Calculated properties

| formula | symmetry | system | theory | remark | result |
|---|---|---|---|---|---|
| strontium bismuth oxide Sr$_2$Bi$_2$O$_7$ | Imma | point defect $\mathrm{Y_{Sr}}$ (site 1 of 2), 1 out of 8 | HSE06 hybrid DFT | - | substitution energy -2.5 eV |
| BaCoGa$_6$ intermetallic | P4/mmm | - | r2SCAN meta-GGA | - | field gradient Vzz (Ba) 2.20 ×10²¹ V/m²; field gradient's asymmetry (Ba) 0.00; quadrupole coupling size (Ba) 12.5 MHz; highest NQR line (Ba) 6.27 MHz; field gradient Vzz (Co) 8.67 ×10²¹ V/m²; field gradient's asymmetry (Co) 0.00 |
| Mg$_2$Ag$_6$In intermetallic | P4$_2$/mnm | - | r2SCAN meta-GGA | - | interband ε2 (3 eV) 6.3; interband ε2 (5 eV) 3.0 |
| rocksalt rubidium fluoride | Fm$\bar{3}$m | holes | r²SCAN + spin-orbit coupling | - | Seebeck coefficient at 900 K (doping 1e+18 per cm³) 995 μV/K; Seebeck coefficient at 900 K (doping 1e+19 per cm³) 797 μV/K; Seebeck coefficient at 900 K (doping 1e+20 per cm³) 598 μV/K; Seebeck coefficient at 900 K (doping 1e+21 per cm³) 399 μV/K |
| SrZnAs2O7 | P21/c | - | r2SCAN meta-GGA | - | bulk over shear modulus 1.85; longitudinal sound speed 4.85 km/s; transverse sound speed 2.72 km/s; mean sound speed 3.03 km/s; Debye temperature 376 K; minimum lattice thermal conductivity 1.0 W/(m K) |
| CuInTe2 | I-42d | interstitial In | r²SCAN+rVV10 with HSE06 band edges | - | unpaired electrons (charge +2) 1; unpaired electrons (charge +1) 0.00; unpaired electrons (charge -1) 0.00 |
| NbFeNiIr | Pmmm | - | r2SCAN meta-GGA | metallic, and in good metals electrons carry most of the heat | bulk over shear modulus 1.96; longitudinal sound speed 5.62 km/s; transverse sound speed 3.09 km/s; mean sound speed 3.45 km/s; Debye temperature 432 K; minimum lattice thermal conductivity 1.2 W/(m K) |
| LaYRhGa intermetallic | Amm2 | - | r2SCAN meta-GGA | - | resistivity times mean free path along worst axis 22.5 ×10⁻¹⁶ Ω m² |